## monoclinic Ni₂Cu₂O₅ (C2/m)
r²SCAN+U results
unit-cell volume: 352.1 Å³
number of atoms in the cell: 36
volume per atom: 9.780 Å³